Computed values

Task: estimate the SCAN+rVV10 result for In₂C₃N₆ (No. 155).
Answer: cell volume V (hexagonal axes) 467.9 Å³ and number of formula units Z 3